DFT results

- CaMgSi (space group F-43m): r2SCAN meta-GGA E_f -0.41 eV atom⁻¹
- FeOF (space group P4_2/m): r²SCAN+U max. phonon frequency 753 cm-1, ω_LO,max at Γ 735 cm-1, average phonon wavenumber 335 cm-1, T_D derived from the average phonon frequency 643 K, width of the widest forbidden frequency range between phonon bands 20 cm-1, E_ZPE 62.3 meV atom⁻¹
- Ti2Ir3In2 (space group R-3m): r2SCAN meta-GGA Fermi-level density of states 0.36 per eV per atom
- Cs2Co2PdSe4 (space group Fmmm): r²SCAN+rVV10 E_f -0.72 eV atom⁻¹
- Ce(NH3)3Cl3 (space group P-1): r²SCAN+rVV10 E_hull 8 meV atom⁻¹, cohesive energy 3.73 eV atom⁻¹, crystal density 2.34 g/cc
- CoNiAl2 (space group P4/mmm): r2SCAN meta-GGA magnetic moment 0.18 μ_B/atom
- CaY2AgAu2In3 (space group Amm2): r2SCAN meta-GGA volume 23.1 Å^3/atom
- K4Ca4AsP3 (space group I4mm): HSE06 hybrid DFT volume 32.0 Å^3/atom